DFT results

According to HSE06+D3, zinc-blende BeS has a calculated band gap of 4.0 eV. When it is measured, the band gap is 5.5 eV.

At the TM level, Ta₅Cr (C2/m, monoclinic) shows a calculated band gap of 0.0 eV.

According to rMS-RPBEl, TiPd₂NiGe₂ (P4̄m2, tetragonal) has a calculated band gap of 0.0 eV.

According to PBEsol, Si₄S₇O (P1, triclinic) has a calculated band gap of 2.3 eV.

According to HSE06, Na2Ba6Nb2O9(PO4)2 (P-3m1) has a calculated band gap of 4.7 eV.

According to DD-r2SCANH+SOC, NaAgCdSnS₄ (I4̄, tetragonal) has a calculated band gap of 2.5 eV.

At the revPBE0 level, PbCdZn₂Se₄ (P3m1, trigonal) shows a calculated band gap of 2.5 eV.

At the HSE06 level, RbPt2Te3 (R-3m) shows a calculated band gap of 1.0 eV.

At the HSE06 level, Rb2CrTiS4 (Fddd) shows a calculated band gap of 1.6 eV.

According to HSE06, Cs₂KRbMg₂Cd₂Sb₄ (Fmm2, orthorhombic) has a calculated band gap of 0.8 eV.

At the HISS+SOC level, Hf₂TaV₃C₄ (C2, monoclinic) shows a calculated band gap of 0.0 eV.

At the LC-ωPBE level, SO3 (P-421c) (at 2 GPa) shows a calculated band gap of 13.6 eV.

At the evGW0@PBEsol level, RbKCa₂Sb₂ (P4mm, tetragonal) shows a calculated band gap of 2.3 eV.

According to HSE06, PtP₂O₂ (R3̄m, rhombohedral) has a calculated band gap of 0.0 eV.

At the HSE06 level, Cs3Re3S4I4 (Fm-3m) shows a calculated band gap of 3.3 eV.

At the HSE06+D3(BJ) level, HfPtSSe₃ (P3m1, trigonal) shows a calculated band gap of 0.9 eV.

According to r²SCAN, NdMoReO₈ (P2₁/c, monoclinic) (remark: 4f levels left out) has a calculated band gap of 3.9 eV.

According to evGW@r2SCAN, ScOF (Pmmn, orthorhombic) has a calculated band gap of 8.9 eV.

According to HSE06, CsKCdBr4 (P21/m) has a calculated band gap of 4.4 eV.

At the HSE06 level, Sr₃SnS₄ (R3̄m, rhombohedral) shows a calculated band gap of 2.4 eV.

According to vdW-DF2, alpha-TeO₂ has a calculated band gap of 2.8 eV. When it is measured, the optical gap is 3.75 eV (α).

According to GW (G₀W₀@PBE), LiBGeO₄ (I4̄, tetragonal) (under biaxial strain of +0.5% in the (110) plane) has a calculated band gap of 7.5 eV.

According to r²SCAN, Ba₂SrWO₆ (I4/m, tetragonal) has a calculated band gap of 3.4 eV.

At the HSE06 level, Li₃PaBr₈ (R3̄m, rhombohedral) shows a calculated band gap of 2.6 eV.

At the DD-r2SCANH level, Au₂Tl₂I₃Br₅ (P1, triclinic) (under biaxial strain of +3% in the (001) plane, other dimensions fixed) shows a calculated band gap of 1.6 eV.

According to HSE06, C₆H₁₂CuN₆O₁₀ (P1̄, triclinic) has a calculated band gap of 4.1 eV.

At the HISS level, AgNb₃O₈ (C2/c, monoclinic) shows a calculated band gap of 3.9 eV.

At the rev-vdW-DF2 level, V₂Se₃SH₂ (Pm, monoclinic) shows a calculated band gap of 0.8 eV.

At the r2SCAN+U level, Y₂Ni₂O₇ (Fd3̄m, cubic) shows a calculated band gap of 0.9 eV.

At the HSE06 level, La₂Zn₂SbAsO₂ (P4mm, tetragonal) shows a calculated band gap of 0.9 eV.

According to HSE06, GaScIn₂N₄ (Cm, monoclinic) has a calculated band gap of 2.2 eV.

At the HSE06 level, Rb₂BaAs₂O₆ (C2/m, monoclinic) shows a calculated band gap of 5.2 eV.